DFT results

Crystal  Symmetry  Theory  Result
monoclinic NpSr2Cs3Se6  C2/m  r²SCAN+rVV10  energy offset ΔE to the next same-spin valence band 0.09 eV
hexagonal AlMnKH6  P-6m2  r2SCAN  energy offset ΔE to the next same-spin valence band 0.05 eV
orthorhombic Cu2Cs3Cl7  Ccce  r²SCAN+rVV10  energy offset ΔE to the next same-spin valence band 0.44 eV
ZrBr3  P63/mcm  r²SCAN+rVV10  energy offset ΔE to the next same-spin valence band 0.00 eV
La2MnCrO6  P-1  r²SCAN+U  energy offset ΔE to the next same-spin valence band 0.02 eV
rhombohedral CmIrH6  R-3m  r2SCAN  energy offset ΔE to the next same-spin valence band 0.01 eV
monoclinic Np2UK2Se6  C2/m  r²SCAN+rVV10  energy offset ΔE to the next same-spin valence band 0.01 eV
trigonal UMgCsBr6  P-31c  r²SCAN+U  energy offset ΔE to the next same-spin valence band 0.00 eV; energy separation between the spin-up and spin-down valence-band maxima 2.47 eV
trigonal Ni2HgK3F9  P-3m1  r²SCAN+U  energy offset ΔE to the next same-spin valence band 0.00 eV
trigonal MnCe6Si2S14  P3  r2SCAN  energy offset ΔE to the next same-spin valence band 0.00 eV; energy separation between the spin-up and spin-down valence-band maxima 1.30 eV
cubic NiNa6Br6Cl2  Fm-3m  r²SCAN+U+rVV10  energy offset ΔE to the next same-spin valence band 0.06 eV
orthorhombic TiFeCs2S4  Fddd  r²SCAN+rVV10  energy offset ΔE to the next same-spin valence band 0.50 eV
cubic AgLiRb2F6  Fm-3m  r2SCAN  energy offset ΔE to the next same-spin valence band 0.17 eV
LaMn3Rh4O12  Im-3  r²SCAN+U  energy offset ΔE to the next same-spin valence band 0.00 eV
tetragonal FePr2BaS5  I4/mcm  r2SCAN  energy offset ΔE to the next same-spin valence band 0.04 eV
trigonal IrPtCaO6  P-31c  r2SCAN  energy offset ΔE to the next same-spin valence band 0.07 eV